Simulation summary

Formula & Symmetry & System & Functional & Remark & Specific surface energy [J/m2] \\
\hline
(331) GaIrSc$_2$ surface & Fm$\bar{3}$m & - & r2SCAN meta-GGA & - & 1.4 \\
(0001) Ni$_3$Lu$_2$Si surface & P6$_3$/mmc & non-spin-polarized & r2SCAN meta-GGA & - & 1.9 \\
(10$\bar{1}$1) NbCu$_2$LiS$_4$ surface & P3$_1$ & alt. termination & r2SCAN meta-GGA & may be polar & 0.4 \\
antiperovskite Nd₃PbN(2 1 0) surface & Pm3̄m & - & r2SCAN meta-GGA & - & 1.0 \\
(100) Mo$_4$Sc$_3$ surface & I4/mmm & 7.9 Å slab & AM05 & doubtful: it includes the strain energy of another functional's geometry & 2.4 \\
FeIr2 & C2/m & (100) surface, 9.3 Å film & r2SCAN+rVV10 & not the ground state; doubtful: it includes the strain energy of another functional's geometry & 3.2 \\
(211) MgY$_3$N surface & Pm$\bar{3}$m & - & r2SCAN meta-GGA & - & 1.3 \\
(110) Al$_2$Ga$_2$InN$_5$ surface & I4mm & 6.4 Å slab & r2SCAN meta-GGA & - & 0.9 \\
(010) Ga$_5$CsSb$_6$ surface & Pnn2 & - & r2SCAN+rVV10 & - & 0.2 \\
(01$\bar{1}$2) Mg$_4$P$_6$N$_{12}$Te surface & R3m & - & r2SCAN meta-GGA & may be polar & 1.9 \\
(001) PtTa$_2$ surface & I4/mmm & 12.7 Å slab & GGA-PBEsol & - & 3.5 \\
(101) AlSbO$_4$ surface & P$\bar{4}$2$_1$m & - & r2SCAN+rVV10 & - & 1.7 \\
Au3Cu7 & C2/m & (100) surface, 6.6 Å film & r2SCAN meta-GGA & - & 1.5 \\
(001) RbFr$_4$Br$_5$ surface & Immm & 12.8 Å slab & PET-MAD-S 1.6+D3(BJ) (machine-learned potential) & - & 0.2 \\
CaLa2TiO6 & P21/c & (10-1) surface & r2SCAN+rVV10 & - & 1.3 \\
(110) YBO$_3$ surface & Cmcm & - & r2SCAN meta-GGA & - & 0.8 \\
Pb2Te3 & C2/c & (100) surface & r2SCAN+rVV10 & - & 0.4 \\
(021) Y$_4$Sb$_3$O$_{16}$As surface & C2 & - & r2SCAN meta-GGA & - & 1.2 \\
(001) PtPr surface & Pnma & - & r2SCAN meta-GGA & - & 1.1 \\
(001) Fe$_3$Ba$_4$Se$_{10}$ surface & P2$_1$/c & terminated by Se over Ba & r2SCAN+rVV10 & - & 0.6 \\
(010) Si$_2$Se surface & Cmcm & - & r2SCAN+rVV10 & - & 0.1 \\
(102) Al$_3$ZnGeN$_5$ surface & P2$_1$ & - & r2SCAN meta-GGA & - & 2.1 \\
(110) In$_2$K$_2$Te$_3$ surface & C2/m & - & r2SCAN+rVV10 & - & 0.4 \\
(001) RhAsTe surface & P2$_1$3 & 9.2 Å slab & r2SCAN meta-GGA & - & 0.9 \\
(100) BeNiSi surface & Pnma & non-spin-polarized & GGA-PBEsol & - & 1.2 \\
CaLa2Ni4Ga2 & C2/m & (001) surface, 8.0 Å film & HSE06 hybrid DFT & doubtful: it includes the strain energy of another functional's geometry & 1.0 \\
(211) chalcopyrite AlCuS$_2$ surface & - & - & r2SCAN+rVV10 & - & 0.9 \\
Ni2Te3O8 & C2/c & (111) surface & r2SCAN meta-GGA & - & 0.5 \\
(011) orthorhombic PtGe surface & - & - & r2SCAN meta-GGA & - & 1.0 \\
Ce2Mo2C3 & C2/m & (100) surface, ending in half a plane of C over Ce & r2SCAN meta-GGA & - & 2.1 \\
CTe2 & Cmce & (010) surface & r2SCAN+rVV10 & - & 0.2 \\
PdCu3N & Pm-3m & (111) surface, ending in half a plane of N over PdCu3 & r2SCAN meta-GGA & - & 1.6 \\